DFT results

Compound  Space group  Functional  Result
Ta2V3Cu  P63/mmc  r²SCAN  cell volume V 174.6 Å³; number of atoms in the cell 12; volume per atom 14.55 Å³
Lu2C  #164  r²SCAN  unit cell volume 62.28 Å³; number of atoms in the cell 3